At the r2SCAN+U level, Co1 O3 Sn1 in R3c shows a magnetic moment per formula unit of 0.00 μB.
At the DFT (PBEsol) level, KVI3 in P63/mmc (remark: not the ground state) shows a magnetic moment per formula unit of 3.0 μB.
According to r2SCAN+rVV10, Li2HfTeO6 in R3 has a magnetic moment per formula unit of 0.00 μB.
According to revPBE+D3, D022 TaPd3 in I4/mmm has a magnetic moment per formula unit of 0.00 μB.
According to DFT (LDA), Fe1 Zn13 in C2/m has a magnetic moment per formula unit of 0.45 μB.
At the r2SCAN+D4 level, Bi1 F1 Te1 in R-3m shows a magnetic moment per formula unit of 0.00 μB.
According to r2SCAN+U, Cr1 O5 Si1 Ti1 in P-1 (remark: the magnetic order is undecided) has a magnetic moment per formula unit of 0.00 μB.
According to r2SCAN+rVV10, Ge1 Si2 Te5 in P-3m1 has a magnetic moment per formula unit of 0.00 μB.
According to hybrid DFT (HSE06), Ag1 Al1 O4 Zn2 in I-42m has a magnetic moment per formula unit of 0.00 μB.
According to DFT (PBEsol), Cu3Au-type Ni3In has a magnetic moment per formula unit of 0.64 μB.
According to DFT (r2SCAN), Bi1 Cs1 Hf2 O6 in Pmn21 has a magnetic moment per formula unit of 0.00 μB.
According to DFT (r2SCAN), Ba1 Ca1 Fe1 Nb1 O6 in F-43m (remark: another spin order may be lower) has a magnetic moment per formula unit of 5.0 μB.
At the DFT (r2SCAN) level, Co6 Fe1 Ga1 in P-6m2 shows a magnetic moment per formula unit of 13.09 μB.
According to r2SCAN+rVV10, O5 Si1 Te1 in C2/c has a magnetic moment per formula unit of 0.00 μB.
According to r2SCANh, Br6 Ca1 Cs2 Mn1 in P-3m1 (remark: other calculations of this phase find no net moment) has a magnetic moment per formula unit of 5.0 μB.
According to DFT (r2SCAN), Fe16 Ga7 Ge1 Sc6 in Fm-3m has a magnetic moment per formula unit of 41.05 μB.
According to DFT (PBEsol), Gd1 O1 Sn1 in P4/nmm (remark: other calculations of this phase find no net moment) has a magnetic moment per formula unit of 6.97 μB.
According to DFT (r2SCAN), Br3 Cr1 H4 N1 in P63 (remark: another spin order may be lower) has a magnetic moment per formula unit of 4.00 μB.
At the DFT (r2SCAN) level, Hf1 Ta2 W3 in R3m shows a magnetic moment per formula unit of 0.00 μB.
According to r2SCAN+rVV10, Ge2 Te3 in C2/m has a magnetic moment per formula unit of 0.00 μB.
At the vdW-DF-cx level, 2H-TaSe2 in P63/mmc shows a magnetic moment per formula unit of 0.00 μB.
At the DFT (r2SCAN) level, Ce1 Ge2 Ni1 Ru1 in P4/nmm shows a magnetic moment per formula unit of 0.00 μB.
According to DFT (r2SCAN), As2 Mn1 Ni1 Sr1 in I-4m2 has a magnetic moment per formula unit of 3.05 μB.
According to DFT (r2SCAN), Nb3 O12 Ta2 in Pbcn has a magnetic moment per formula unit of 0.76 μB.